compound	space group	method	result
rock-salt CuO	-	vdW-DF-C09	conventional cell volume 73.38 Å³; number of formula units Z 4
Y3IrAgAuIn3	#174	DFT-r2SCAN	conventional cell volume (9 atoms) 200.9 Å³
IrPt3	#221	PET-OMAD-S (machine-learned potential)	conventional cell volume (4 atoms) 59.05 Å³
In3GaAl2N6	#156	DFT-HSE06	conventional cell volume (Z = 1) 156.4 Å³
B19 TiNi	-	TM	conventional cell volume (Z = 2) 52.67 Å³; volume per atom 13.17 Å³
HfTiV3Mo2	#12	HSE12s	conventional cell volume (Z = 4) 434.8 Å³
Nb4VTl	#38	DFT-r2SCAN	conventional cell volume (Z = 2) 215.2 Å³; volume per atom 17.94 Å³
LiBa2AgB2S6	#14	DFT-HSE06	conventional cell volume 1150 Å³; number of formula units Z 4
La2Y4Sn3O2	#139	DFT-r2SCAN	conventional cell volume 566.7 Å³; number of formula units Z 2
Cu2ZnCl4	#111	DFT (LDA)	conventional cell volume (Z = 1) 137.2 Å³
Rb3ClBr2	Immm	r2SCAN+D3(BJ)-ATM	conventional cell volume 466.7 Å³; number of formula units Z 2; volume per atom 38.89 Å³
YSe	#71	DFT-PBEsol	conventional cell volume (Z = 2) 92.16 Å³
In5AlAs4P2	#25	SevenNet-l3i5 (machine-learned potential)	conventional cell volume 329.8 Å³; number of formula units Z 1
BiAs2Te3I3	#12	r2SCAN+rVV10	conventional cell volume (36 atoms) 1220 Å³; volume per atom 33.90 Å³
KGdPo2	#194	SCAN+rVV10	conventional cell volume (8 atoms) 301.7 Å³; volume per atom 37.71 Å³
Re4Tc	#166	DFT-r2SCAN	conventional cell volume (hexagonal axes) 439.2 Å³; number of formula units Z 6